First-principles data

Formula; Space group; Theory; Result
Na3LiBe4Sb4; P-3m1; HSE06+D3; "volume of the conventional unit cell 235.1 Å³; number of formula units Z 1; volume per atom 19.59 Å³"
lanthanum nickel carbide (LaNiC₂); Amm2; DFT-PBE; "volume of the unit cell 113.0 Å³; number of formula units Z 2; volume per atom 14.13 Å³"
Tl₄La₃Ge; I4/mcm; DFT-r2SCAN; "volume of the unit cell 934.7 Å³; number of atoms in the cell 32"
RuFe₂Mn₂; C2/m; DFT-r2SCAN; "conventional cell volume (Z = 4) 257.4 Å³; volume per atom 12.87 Å³"
PtMo₄Nb₅; P4/mmm; DFT-r2SCAN; conventional cell volume (Z = 1) 167.4 Å³
Tl₂YLaTe₃S; Pm; DFT-PBEsol; "cell volume (Z = 1) 263.4 Å³; volume per atom 32.92 Å³"
Be₄CdTe₅; Pmn2₁; DFT-r2SCAN; unit cell volume (40 atoms) 990.8 Å³
Bi₂SnCd; P-4m2; r²SCAN+rVV10; "cell volume V 121.3 Å³; number of atoms in the cell 4"